First-principles data

SCAN0 predicts that the yttrium thallium selenide YTlSe3 [R3m, rhombohedral] has a computed minimum vertical band gap of 1.803 eV. PET-OMat-S (machine-learned potential) gives KNiSbBr2Cl4 [C2, monoclinic] an enthalpy of formation of -1.12 eV per atom. G0W0 from r2SCAN gives Hg3SbBr2Cl [Pm, monoclinic] (start: r²SCAN) a minimum direct G0W0 band gap (r2SCAN starting point) of 1.29 eV and a minimum direct gap minus fundamental gap from G0W0 on top of r2SCAN of 0.00 eV. DFT-PBEsol gives the In4SbTe3 (100) surface [I4/mmm, tetragonal] (9.2 Å thick layer) a surface energy γ of 0.31 J/m^2. DFT (r2SCAN) gives HfNbIr2 [P4/mmm] a (V_xx − V_yy)/V_zz at the Hf site of 0.00, a Nb-site V_zz of 0.68 ×10²¹ V/m² and a (V_xx − V_yy)/V_zz at the Nb site of 0.00. RPA+ on HSE06's orbitals gives Si migration by the interstitial mechanism in C (diamond-cubic, charge 0, unpaired electrons: 2) (remark: If the spin changes on the way, to 0 unpaired electrons, the barrier in r2SCAN could be as low as 4.75 eV; If the spin changes on the way, to 0 unpaired electrons, the barrier in HSE06 could be as low as 4.83 eV, or lower if opposite spins part; The program warned of lost_moment) a migration energy for three-dimensional diffusion of 6.92 eV. DFT (r2SCAN) gives GdBO3 (gadolinium borate) [R-3c, rhombohedral] a computed band gap of 4.68 eV. r2SCAN + spin-orbit coupling predicts that electrons in the conduction band of indium aluminum nitride InAl3N4 [Cm, monoclinic] has a peak thermoelectric power factor per relaxation time at 300 K of 2.1 ×10¹⁰ W/(m K² s), a peak thermoelectric power factor per relaxation time at 600 K of 5.7 ×10¹⁰ W/(m K² s) and a peak thermoelectric power factor per relaxation time at 900 K of 10 ×10¹⁰ W/(m K² s). MACE-MPA-0 (machine-learned potential) predicts that LaSbO4 [I41/a] has a volume of 14.7 Å³/atom. rev-vdW-DF2 gives SbS2 [C2/m] a computed smallest direct bandgap minus fundamental bandgap of an isolated layer of 0.41 eV, a monolayer ionization potential of 5.57 eV, a ΔE_vac across an isolated layer of 0.00 eV, a computed band gap increase from bulk to freestanding monolayer of 0.45 eV and an isolated-layer net areal moment density m/A of 0 μB per nm². DFT (r2SCAN) predicts that the Sc-Mg-Ti compound Sc5Mg4Ti [P4/mmm, tetragonal] has a Drude plasma energy ħΩ_p of 3.03 eV, a root-mean-square Fermi velocity of 3.26 ×10⁵ m/s, an interconnect figure of merit ρλ of 19.1 ×10⁻¹⁶ Ω m², a minimum plasma frequency of 1.24 eV, a max. plasma freq. of 3.61 eV and a ρλ along the most favorable axis of 13.6 ×10⁻¹⁶ Ω m². DFT-PBEsol gives the Hf-Mo-In compound Hf2MoIn [P4/mmm, tetragonal] (external pressure of 2 GPa) a lowest zone-centre optic mode frequency (negative when imaginary) of 94.99 cm^-1. hybrid DFT (HSE06) gives Pb3MgSeTe3 [Amm2] a lowest zone-centre optic mode frequency (negative when imaginary) of 27.62 cm^-1. DFT (r2SCAN) gives Sr3Cu2Al2O5S2 [I4/mmm, tetragonal] a calculated density of 5.11 g/cc, an E_hull (compound itself excluded from the hull) of 51 meV atom⁻¹ and a cohesive energy of 5.37 eV per atom. evGW0 predicts that Sb4TeSe5 [C2/m] has a computed band gap of 0.39 eV. DFT (r2SCAN) gives Sc2Pt2Zn15 [R-3m] a reflectance (λ = 450 nm) of 49 %, a reflectance (λ = 550 nm) of 56 %, a reflectance (λ = 633 nm) of 60 % and a reflectance (λ = 650 nm) of 62 %.